crystal; symmetry; system; functional; result
perovskite manganese titanate; -; -; r2SCAN with spin–orbit coupling; "magnetocrystalline anisotropy K 0.25 MJ/m³; magneto-crystalline anisotropy energy E_MCA 0.079 meV per magnetic atom"
CaAgAs; No. 62; -; DFT (r2SCAN); "electron effective mass for density of states calculations 0.18 m_0; NC (300 K) 2e+18 cm^-3; gap to the next-higher conduction band 0.44 eV; hole mass 0.16 m_0; hole density-of-states effective mass 0.25 m_0; effective valence band density of states (300 K) 3.2e+18 cm^-3"
AlCrGeO₆; No. 102; -; hybrid DFT (HSE06); maximum absolute local magnetic moment on Cr (atomic-sphere integration) 1.13 μ_B
B17N15; R3m; (11-20) surface; DFT (r2SCAN); specific surface energy 3.74 J m-2